With HISS, we obtain for Mo5Ni (Cmmm, #65) a volume of the conventional unit cell of 176.2 Å³ and a number of formula units Z of 2. With DFT (LDA), we obtain for Be4TeO7 (F-43m) a unit cell volume (Z = 4) of 427.8 Å³. Calculations on beta-NaC2N3 with PET-OMat-S (machine-learned potential) yield a unit cell volume (24 atoms) of 356.1 Å³. Calculations on ZnSiN2 (P-6m2, #187) with DFT (LDA) yield a conventional cell volume of 44.25 Å³ and a number of atoms in the cell of 4. Calculations on Sn5MnTi5 (Immm, #71) with DFT-PBE yield a cell volume (44 atoms) of 862.4 Å³. Calculations on Ti2SbTe2 (R-3m, #166) with r2SCAN+D4 yield a unit cell volume (hexagonal axes, Z = 3) of 382.2 Å³. With DFT-r2SCAN, we obtain for PmAg4Zn2 (I4/mmm) a cell volume of 258.4 Å³, a number of atoms in the cell of 14 and a volume per atom of 18.46 Å³. Calculations on Nb4GaS8 (F-43m, #216) with vdW-DF-cx yield a unit-cell volume (Z = 4) of 983.3 Å³. Calculations on Ta2Si4C3Ge3 (P3m1, #156) with rev-vdW-DF2 yield a cell volume (12 atoms) of 182.9 Å³. With DFT-r2SCAN, we obtain for Cd3BeSeTe3 (P3m1, #156) a unit cell volume (Z = 1) of 243.4 Å³ and a volume per atom of 30.43 Å³. Calculations on Er2SeS2 (Immm, #71) with HSE06+D3 yield a cell volume (Z = 2) of 254.3 Å³ and a volume per atom of 25.43 Å³. Calculations on Nb5Ta4 (P-3m1, #164) with SG4 yield a conventional cell volume of 158.5 Å³ and a number of atoms in the cell of 9. With vdW-DF3-opt1, we obtain for Zr12O3N (P312, #149) a volume of the unit cell (Z = 1) of 282.2 Å³. Calculations on Ta2HfN (P4/nmm, #129) with DFT-r2SCAN yield a unit cell volume (8 atoms) of 120.8 Å³ and a volume per atom of 15.11 Å³. With DFT-PBEsol, we obtain for zinc-blende FeN (F-43m) a cell volume V (8 atoms) of 73.42 Å³ and a volume per atom of 9.177 Å³. With DFT-r2SCAN, we obtain for ordered LaGa1.5Al0.5N3 (P1, #1) a conventional cell volume (12 atoms) of 165.4 Å³. With DFT-r2SCAN, we obtain for HfSn (Cmcm) a cell volume (8 atoms) of 180.6 Å³. Calculations on Al5Cu3Rh2 (Cm, #8) with MACE-MPA-0 (machine-learned potential) yield a conventional cell volume of 289.0 Å³, a number of atoms in the cell of 20 and a volume per atom of 14.45 Å³. Calculations on MnS2 (P-3m1, #164) with DFT (LDA) yield a conventional cell volume of 44.95 Å³ and a number of atoms in the cell of 3. With DFT-PBEsol, we obtain for Pb2Si2CGe3 (Pmm2, #25) a unit-cell volume (8 atoms) of 182.0 Å³ and a volume per atom of 22.75 Å³. Calculations on Fe3U2Si (P63/mmc, #194) with MACE-MPA-0 (machine-learned potential) yield a unit-cell volume of 170.1 Å³ and a number of atoms in the cell of 12. With DFT (LDA), we obtain for MgCaSi (Pnma, #62) a volume of the conventional unit cell of 258.0 Å³ and a number of formula units Z of 4. Calculations on Sr2AsBr (C2/m, #12) with PET-OMat-S+D3(BJ) (machine-learned potential) yield a unit-cell volume (8 atoms) of 258.0 Å³ and a volume per atom of 32.25 Å³. Calculations on Sr4Sn2Bi5 (P2/m) with DFT-PBEsol yield a conventional cell volume (11 atoms) of 369.4 Å³ and a volume per atom of 33.58 Å³.